Cu6ScSi2 in P4/mmm, #123 by r²SCAN → interband ε2 (3 eV) 14, interband ε2 (5 eV) 6.2